Simulation summary

r2SCAN+U predicts that MnCrF4 (P2_1/c) (at a temperature of 300 K) has a phononic part of the thermal conductivity for heat flow along the crystallographic a axis of 4.5 W m-1 K-1, a κL along b of 3.0 W m-1 K-1 and a phonon thermal conductivity parallel to c of 2.8 W m-1 K-1.
r2SCAN meta-GGA gives PtZnC4N4 (P4_2/mcm) (at a pressure of 3 GPa) a calculated bandgap of 4.07 eV.
r2SCAN+U gives Cu2NiF8 (P2_1/c) an average QTAIM charge of Cu of 1.60 e, an average QTAIM charge of Ni of 1.59 e and an average QTAIM charge of F of -0.60 e.
HSE06 hybrid DFT gives Sr2AuN (Cmcm) a calculated bandgap of 0.00 eV.
r2SCAN+D3(BJ) gives Nb2OSe3 (P3m1) a D_calc of 6.328 g/cc, an average nearest-neighbor distance of 2.432 Å, a lattice parameter along the a axis of 3.326 Å, a lattice parameter c of 12.02 Å and an average O-site bond length (3 nearest neighbors) of 2.131 Å.
HSE06 (on a learned potential's structures, which DFT didn't relax again where its forces were small, with any size correction from that potential's own relaxations, and in HSE06's lattice) gives CdTiO3 (cadmium titanium oxide) (Pna2_1) (remark: here with no correction for the supercell's size) an Em(V_O) along the lowest-barrier path (HSE06) of 0.35 eV.
G0W0+BSE gives KNaC2N2 (Pmc21) an EB of the lowest-lying direct exciton of 4.302 eV, an energy of the lowest optically active exciton of 5.603 eV and a BSE refractive index at 589 nm of 1.330. As measured, KNaC2N2 (phase not stated) has a refractive index of 1.465 (at 589 nm).
r2SCAN+rVV10 with HSE06 band edges predicts that O substituting for Te in InSiTe (R-3m) (in the growth limit that most favours this defect) has a ΔHf (EF = E_VBM + Eg/2) of 1.78 eV.
r2SCAN+U gives CoGaF5 (C2/c) a calculated smallest direct gap of 4.19 eV.
r2SCAN meta-GGA predicts that BaSr2Si3O9 (P-1) (at 600 K) has a force from third-order IFCs as % of that from second-order IFCs at classical thermal displacements of 20, a four-phonon share of heat-carrying phonon scattering in per cent of 16 and a coherences' conductivity κC as a percentage of total lattice thermal conductivity of 45.
the bands' velocities (r2SCAN, with PBEsol's spin-orbit correction) predicts that LiAu7 (Fm-3m) (spin-orbit: if heavy) has a plasma frequency ωp (r²SCAN, with any spin-orbit correction) of 7.05 eV.
r2SCAN meta-GGA predicts that Zr5Ru4Ga (P4/mmm) has a plasma frequency of 2.80 eV, a √⟨v_F²⟩ of 3.34 ×10⁵ m/s, a product of resistivity and mean free path of 23.0 ×10⁻¹⁶ Ω m², a ħω_p,min of 2.44 eV, a maximum Drude plasma frequency of 2.96 eV and a best-axis ρλ of 22.1 ×10⁻¹⁶ Ω m².
r2SCAN meta-GGA gives Sn2Nb2O7 (C2/m) a ν of the strongest IR band of 550 cm-1, an integrated intensity of the strongest infrared absorption band of 4239 km/mol, a total integrated IR intensity of 15809 km/mol and a highest polar longitudinal optical phonon frequency of 855 cm-1.
r2SCAN meta-GGA predicts that a film of a-LaYO3 on 4H-SiC (remark: a learned potential made the glass) has an insulator mass density ρ of 5.471 g/cc and a high-frequency dielectric constant of the insulator of 3.926.
HSE06 hybrid DFT gives Cd5SeTe4 (R3m) a wavenumber of the lowest-lying optical phonon at the Brillouin zone centre (negative if imaginary) of 22.43 cm-1.
r2SCAN meta-GGA predicts that K3Sc3TcO8 (R-3m) has an average volume per atom of 14.3 Å3/atom.
r2SCAN+rVV10 gives Rb2SnI2Cl2 (I4/mmm) a Vzz at the I nucleus of 17.4 ×10²¹ V/m², a quadrupole asymmetry parameter for iodine of 0.00, a magnitude of e²qQ/h at the I site of 290 MHz, a highest ν_NQR(I) of 86.9 MHz, a Vzz at the Cl nucleus of 9.43 ×10²¹ V/m² and a quadrupole asymmetry parameter for chlorine of 0.25.
r2SCAN meta-GGA predicts that TlTiO(PO4) (Pna21) has an E above hull of 0.0 meV per atom, a cohesive energy (E_coh) of 5.61 eV per atom, a D_calc of 5.42 g/cc and a formation enthalpy with spin-orbit coupling of -2.543 eV per atom. In the lab, it shows a density of 5.41 g/cm³ (single crystal).
r2SCAN+rVV10 predicts that C10H10CoI (Cmcm) has a per-atom electron population of the occupied Co(3d) states of 7.5, a VBM-referenced center of mass of the occupied Co 3d partial DOS of -2.04 eV, a per-atom electron population of the occupied C(2p) states of 3.0, a per-atom electron population of the occupied H(1s) states of 0.7, a VBM-referenced center of mass of the occupied H 1s partial DOS of -7.11 eV and a per-atom electron population of the occupied I(5p) states of 5.8.
DFT (PBEsol) gives Au2B (Pnnm) (using the Pt2B cell parameters) a wavenumber of the lowest-lying optical phonon at the Brillouin zone centre (negative if imaginary) of -44.67 cm-1.
r2SCAN + SOC gives electrons in Sr3CaHf4O12 (Pm) a maximum S²σ/τ at room temperature for abs(S) ≥ 100 μV/K of 6.3 ×10¹⁰ W/(m K² s) and a maximum S²σ/τ at 600 K for abs(S) ≥ 100 μV/K of 27 ×10¹⁰ W/(m K² s).
r2SCAN+rVV10 gives the tetragonal TaP(001)/cubic RhSi(100) interface a closest atomic contact across the interface of 2.59 Å.
HSE06 hybrid DFT gives Ta4MoS8 (P-3m1) a max abs(m) in Ta atomic spheres of 0.38 μ_B and a max abs(m) in Mo atomic spheres of 0.26 μ_B.
HISS predicts that the (110) surface plane of Ba4CaAg (P4/mmm) (d_slab = 8.7 Å) has a density of states within about 0.2 eV of the Fermi energy of 1.176 states/eV per atom.